With DFT-r2SCAN, we obtain for Co3N22H8 (P2_1/c) a magnetic moment of 9.00 μB/formula unit. With DFT-r2SCAN, we obtain for ZnCuThBaSi2 (P2_1/m) (remark: the magnetic order is undecided) a net moment per formula unit of 0.50 μB. Calculations on PtThGe (P6_3mc) with DFT-HSE06 yield a total magnetic moment of 0.00 μB per formula unit. With DFT-r2SCAN, we obtain for TiPt2Zn (Fm-3m) a net moment per formula unit of 0.00 μB. Calculations on Mn2C (P-31m) with DFT-r2SCAN yield a net magnetic moment per f.u. of 5.27 Bohr magnetons. Calculations on aluminum tantalate (AlTaO4) (C2/m) with DFT-HSE06 yield a magnetic moment of 0.00 μB per formula unit. With DFT-r2SCAN, we obtain for Heusler AlZrPd2 (Fm-3m) a total magnetic moment of 0.00 μB/formula unit. Calculations on Ir2FeMoB2 (Pmn2_1) with LAK (remark: another spin order may be lower) yield a net magnetic moment of 2.17 μB per formula unit. With r²SCAN+rVV10, we obtain for Ta14Cu3S24 (P1) a net magnetic moment of 0.00 μB per formula unit. With LDA (VWN), we obtain for FeV2 (I4/mmm) a magnetic moment of 0.15 μB per formula unit. With DFT-r2SCAN, we obtain for RaSr2(O2)3 (C2/m) a magnetic moment of 0.00 μB/formula unit. Calculations on AlGaZn2BeIr5 (P4mm) with DFT-r2SCAN yield a net magnetic moment of 0.00 μB/formula unit.